Pb3Tl2I8 (C2/m, No. 12)
functional: r²SCAN+rVV10
I 5p PDOS per atom integrated over occupied states: 5.3
barycentre of the filled part of the I 5p band referenced to the valence band edge Ev: -1.52 eV